MS1 run on KSbSe2 (P4/mbm) finished: average DOS within approximately ±0.2 eV of the Fermi level = 0.686 states/eV per atom
DFT (r2SCAN) run on tetragonal CaPt2Al2 (P4/nmm, No. 129) finished: ΔHf = -1.10 eV/atom
Boltzmann equation in the hybrid HSE06 run on triclinic Li5Mn6O12 (P1, No. 1) finished: average frequency-normalised phonon broadening at 300 K at the HSE06 level = 9.0 %
DFT (r2SCAN) run on tetragonal BaMg2Tl2 (I4/mmm, No. 139) finished: shortest Mg–Tl bond length = 2.95 Å, shortest Ba–Tl bond length = 3.77 Å
DFT (r2SCAN) run on trigonal Ra3Bi2MgO9 (P-3m1, No. 164) finished: average volume of radium atoms by Bader partitioning = 25.1 Å^3, average volume of bismuth atoms by Bader partitioning = 12.3 Å^3, average volume of magnesium atoms by Bader partitioning = 4.9 Å^3, average volume of oxygen atoms by Bader partitioning = 14.0 Å^3
DFT (PBEsol) run on monoclinic BaSrCaTeO6 (Cm, No. 8) (remark: without LO-TO splitting) finished: highest-frequency Γ mode without LO–TO splitting = 718 cm-1
MACE-MPA-0 (machine-learned potential) run on tetragonal Cu5Al2Si (I4/mmm, No. 139), (100) surface, 7.5 Å film finished: surface energy σ = 1.11 J m⁻²
DFT (r2SCAN) run on tetragonal ZrNb2Ru3 (P4/mmm, No. 123) finished: average volume of zirconium atoms by Bader partitioning = 13.0 Å^3, average volume of niobium atoms by Bader partitioning = 13.4 Å^3, average volume of ruthenium atoms by Bader partitioning = 19.4 Å^3